Simulation summary

Pd5GaSb (P4/mmm) | DFT-r2SCAN | states at the Fermi level 0.15 per eV per atom
Sc3Ag2Zn4 (C2/m) | DFT-r2SCAN | states at the Fermi level 0.54 per eV per atom
Ba2PtAu (P21/m) | DFT-r2SCAN | states at the Fermi level 0.55 per eV per atom
MgRh2Ga (Fm-3m) | DFT-r2SCAN | states at the Fermi level 0.28 per eV per atom
Y4Mg7Ge6 (C2/m) | DFT-r2SCAN | states at the Fermi level 0.31 per eV per atom
HfZr2InN (P4/mmm) | DFT-r2SCAN | states at the Fermi level 0.69 per eV per atom
Ba2Sn2Ge (C2/m) | DFT-r2SCAN | states at the Fermi level 0.42 per eV per atom
Y2CrPt4Ge3 (P-4m2) | DFT-r2SCAN | states at the Fermi level 0.61 per eV per atom